* Zn3Te2Se(13-3) slab (Cc, no. 9), Zn termination above Zn4Te4Se2: r²SCAN+rVV10 averaged surface energy E_surf 0.46 J/m2, average tensile surface stress (τ11 + τ22)/2 0.4 N/m
* Ti3O5 (C2/m), (001) surface, ending in O over TiO and, on the other side, ending in TiO over O: r2SCAN averaged surface energy E_surf 1.03 J/m2, average tensile surface stress (τ11 + τ22)/2 0.4 N/m
* Zn2InSbO6(10-11) slab (R3, no. 146), half a plane of O termination above Zn, O and O and, on the other side, half a plane of O termination above In: r2SCAN averaged surface energy E_surf 1.79 J/m2, average tensile surface stress (τ11 + τ22)/2 -1.6 N/m
* C15 NaAu2(111) slab, Au termination above Na and, on the other side, Na termination above 3 Au: r2SCAN averaged surface energy E_surf 0.77 J/m2, average tensile surface stress (τ11 + τ22)/2 0.9 N/m